First-principles data

Y3RhIn3Ge2 (P-62m) was studied in r2SCAN, where its unit cell volume (9 atoms) equals 197.0 Å³.